First-principles data

At the Boltzmann equation in r2SCAN+U level, BaFe(PO4)F2 (P21/c) (remark: without scattering by spins) shows a lattice thermal conductivity anisotropy κ_max/κ_min at 300 K (r2SCAN+U) of 1.81, a lowest directional κL at 300 K (r²SCAN+U) of 1.39 W/(m·K) and a κl,avg (300 K, phonon BTE, r2SCAN+U) of 1.90 W/(m·K).

At the Boltzmann equation in r2SCAN+U level, Ni6O7 (P-1) (remark: without scattering by spins) shows a lattice thermal conductivity anisotropy κ_max/κ_min at 300 K (r2SCAN+U) of 1.26, a lowest directional κL at 300 K (r²SCAN+U) of 8.30 W/(m·K) and a κl,avg (300 K, phonon BTE, r2SCAN+U) of 9.70 W/(m·K).